Calculated properties

At the r2SCAN level, CuCdAlTe3 (Cm) shows a minimum optical phonon frequency ω_min at the Γ point (imaginary modes negative) of 42.04 cm⁻¹.
At the LDA level, beta-SnTe (-1.5% uniaxial deformation along [001]) shows a minimum optical phonon frequency ω_min at the Γ point (imaginary modes negative) of 27.57 cm⁻¹.